First-principles data

monoclinic HgCdZnO3 in C2/m, monoclinic / DFT-HSE06 (remark: doubtful: the cell and its end members may not have kept one structure) / E_mix (ref. Cd2HgO3 and Zn2HgO3, both R-3m) 32.14 meV/atom